DFT results

We ran PET-OMat-S (machine-learned potential) on Al5P4As (space group I-4) and found that its volume of the conventional unit cell is 427.5 Å³ and its number of formula units Z is 2.
We ran hybrid DFT (HSE06) on anti-rutile dititanium nitride and found that its conventional cell volume (Z = 2) is 72.39 Å³ and its volume per atom is 12.07 Å³.
When La4S3 (space group R-3m) is calculated with r2SCAN+rVV10, the cell volume (hexagonal axes, Z = 3) is 597.4 Å³ and the volume per atom is 28.45 Å³.
We ran MEAM (force field) on L10 CoPd and found that its unit cell volume (Z = 1) is 25.84 Å³.
When IrSi (space group P213) is calculated with PET-MAD-S 1.6 (machine-learned potential), the volume of the conventional unit cell (Z = 4) is 106.7 Å³.
When ordered Zr1.5Ti0.5N (space group Pm) is calculated with DFT-PBE, the unit cell volume is 91.10 Å³ and the number of atoms in the cell is 6.
We ran hybrid DFT (HSE06) on Lu2CuO4 (space group Cmce) and found that its cell volume V (28 atoms) is 330.6 Å³.
When Y16PdGa15O48 (space group P-1) is calculated with r2SCANh, the volume of the conventional unit cell (Z = 1) is 876.8 Å³ and the volume per atom is 10.96 Å³.
We ran DFT (r2SCAN) on LiHg2AlO4 (space group Pma2) and found that its cell volume V (32 atoms) is 454.1 Å³.
When K2CdO2 (space group C2/c) is calculated with DFT (r2SCAN), the cell volume is 389.0 Å³ and the number of formula units Z is 4.
We ran DFT (r2SCAN) on LaLuAl2O6 (space group I-42m) and found that its unit cell volume is 208.0 Å³ and its number of atoms in the cell is 20.
We ran GFN1-xTB (tight binding) on Ti3MoC3N (space group Cm) and found that its conventional cell volume is 158.3 Å³, its number of atoms in the cell is 16 and its volume per atom is 9.891 Å³.
We ran BEEF-vdW on TiNbGe2As2 (space group P4mm) and found that its cell volume (6 atoms) is 102.8 Å³.
We ran PBE+D4 on ordered HgS0.5Se0.5 (space group P-4m2) and found that its unit cell volume is 111.7 Å³, its number of atoms in the cell is 4 and its volume per atom is 27.94 Å³.
We ran DFT (r2SCAN) on rhombohedral bismuth (space group R-3m) and found that its conventional cell volume (hexagonal axes, 6 atoms) is 220.8 Å³.
We ran DFT-PBEsol on Zr3CoSi2 (space group Pnma) and found that its unit cell volume (Z = 4) is 414.7 Å³ and its volume per atom is 17.28 Å³.
We ran DFT-PBEsol on HfZrB (space group C2/m) and found that its volume of the conventional unit cell is 194.5 Å³ and its number of atoms in the cell is 12.
We ran DFT (r2SCAN) on TiReCoSi (space group F-43m) and found that its unit cell volume (16 atoms) is 204.2 Å³.
We ran DFT-PBEsol on PbAl2ZrO6 (space group R32) and found that its conventional cell volume (hexagonal axes, Z = 3) is 312.5 Å³ and its volume per atom is 10.42 Å³.
We ran hybrid DFT (HSE06) on Li3SbS4 (space group P-43m) and found that its unit cell volume is 173.0 Å³ and its number of formula units Z is 1.
When ordered In0.5Ga0.5Se (space group R3m) is calculated with PBE+D3(BJ), the unit cell volume (hexagonal axes) is 320.7 Å³ and the number of atoms in the cell is 12.
We ran DFT (r2SCAN) on α-quartz-type FePO4 (space group P3121) and found that its unit cell volume (Z = 3) is 249.3 Å³.
We ran HSEsol+SOC on Sn3Sb2Se6 (space group P-31m) and found that its cell volume (11 atoms) is 307.3 Å³ and its volume per atom is 27.93 Å³.
We ran PET-OMat-S (machine-learned potential) on Ga3P2As (space group Cm) and found that its volume of the conventional unit cell (24 atoms) is 523.1 Å³.
When ordered CdS0.6Se0.4 (space group Cm) is calculated with Stillinger-Weber (force field), the volume of the conventional unit cell is 518.8 Å³ and the number of atoms in the cell is 20.
We ran r2SCAN+SOC on YbAuIn2 (space group Cmcm) and found that its unit-cell volume is 366.9 Å³ and its number of atoms in the cell is 16.
We ran DFT (LDA) on TiS2O6 (space group P-3m1) and found that its cell volume V is 117.0 Å³ and its number of formula units Z is 1.
When NbVC (space group P3m1) is calculated with PET-OMAD-S (machine-learned potential), the volume of the unit cell (3 atoms) is 36.64 Å³ and the volume per atom is 12.21 Å³.
We ran r2SCAN+rVV10 on BaAg2MnV2O8 (space group P-3) and found that its unit-cell volume (Z = 1) is 190.0 Å³ and its volume per atom is 13.57 Å³.
When rock-salt titanium nitride is calculated with PW91, the cell volume (8 atoms) is 77.16 Å³ and the volume per atom is 9.645 Å³.
When RaSrCdSb2 (space group Cmc21) is calculated with DFT (r2SCAN), the volume of the unit cell is 738.4 Å³ and the number of formula units Z is 4.
We ran DFT-PBEsol on hexagonal tungsten(VI) oxide (space group P6/mmm) and found that its volume of the conventional unit cell is 180.8 Å³ and its number of formula units Z is 3.